Simulation summary

We ran r2SCAN+rVV10 with HSE06 band edges on antisite germanium on the antimony sublattice (Ge(Sb)) in Ga4 Ge1 Sb2 Te1 (space group I-42m) (in the growth limit that most favours this defect) and found that its formation energy with Fermi level in mid gap is -0.09 eV. When C18H30N12NiO8S6 (space group P-1) is calculated with r2SCAN+rVV10, the electrons per atom (filled shells, Ni 3d) is 8.7, the band centre from the valence band top (filled shells, Ni 3d) is -1.18 eV, the electrons per atom (filled shells, C 2p) is 2.6, the band centre from the valence band top (filled shells, C 2p) is -5.36 eV, the electrons per atom (filled shells, O 2p) is 4.9 and the band centre from the valence band top (filled shells, O 2p) is -4.23 eV. We ran DFT-PBEsol on Pt4MgGa5 (space group Cm) and found that its density of states within about 0.2 eV of the Fermi level is 0.259 states/eV per atom. When a (010)-oriented Ca2 Cu2 Ga1 surface (space group C2/c) (11.1 Å thick layer) is calculated with HSE12s, the density of states within about 0.2 eV of the Fermi level is 0.498 states/eV per atom.